MoTcF7 in Cmmm by r²SCAN+U => magnetization M 0.00 μB per atom
Ga3 Y5 in C2/m, No. 12 by DFT (r2SCAN) => magnetization M 0.04 μB per atom
Be1 Ca1 N2 Zn1 in P3m1, No. 156 by DFT (r2SCAN) => magnetization M 0.00 μB per atom
B3 Mn1 Tc2 in Pnma, No. 62 by DFT (r2SCAN) => magnetization M 0.00 μB per atom
sudburyite (PdSb) in P63/mmc by DFT (PBE) => magnetization M 0.00 μB per atom
ordered Ba0.5Ca0.5MnO3 in P-62c, No. 190 by r²SCAN+U => magnetization M 0.00 μB per atom
Nb1 Ni1 Te2 in Pmna, No. 53 by DFT (PBE) => magnetization M 0.00 μB per atom
K4O(CO3) in C2/m by DFT (r2SCAN) => magnetization M 0.00 μB per atom
Mg3 N4 W1 in P-43m, No. 215 by DFT (r2SCAN) => magnetization M 0.00 μB per atom
Li2 O4 Zn3 in Pmn21, No. 31 by DFT (r2SCAN) => magnetization M 0.00 μB per atom
Ag1 Ni1 in P-3m1, No. 164 by DFT (PBEsol) (remark: doubtful) => magnetization M 0.27 μB per atom
As1 Mg1 Na1 O4 in Pnma, No. 62 by DFT (r2SCAN) => magnetization M 0.00 μB per atom
Cu1 H1 Ti1 in P4/nmm, No. 129 by DFT (r2SCAN) => magnetization M 0.00 μB per atom
As1 Cu1 Na2 in Cmcm, No. 63 by DFT (r2SCAN) => magnetization M 0.00 μB per atom
NaAuO in I4/mmm by DFT (PBE) => magnetization M 0.00 μB per atom
Br2 Co1 I4 Zr1 in C2/m, No. 12 by r²SCAN+U => magnetization M 0.00 μB per atom
O3 Sb1 Y1 in R-3, No. 148 by HSE06+D3 => magnetization M 0.00 μB per atom
Hf2 Mn1 O6 Sr1 in Cmcm, No. 63 by r²SCAN+U => magnetization M 0.00 μB per atom
F2 H2 Si1 in Fmm2, No. 42 by optB86b-vdW => magnetization M 0.00 μB per atom
As1 Br1 Th1 in Pmmn, No. 59 by r²SCAN+rVV10 => magnetization M 0.00 μB per atom
thallium tetrachloroaurate (TlAuCl4) in P-1, No. 2 by r²SCAN+rVV10 => magnetization M 0.00 μB per atom
Be1 Cu2 F6 in Pnma, No. 62 by DFT (PBEsol) => magnetization M 0.00 μB per atom
Cu3 S4 Te1 in P-43m, No. 215 by DFT (PBE) => magnetization M 0.00 μB per atom
F7 Tl1 W1 in R3, No. 146 by DFT (r2SCAN) => magnetization M 0.00 μB per atom